Computed values

monoclinic MnFe₂CoB₂ [Cm] by PET-OMat-S (machine-learned potential) → unit-cell volume (12 atoms) 107.4 Å³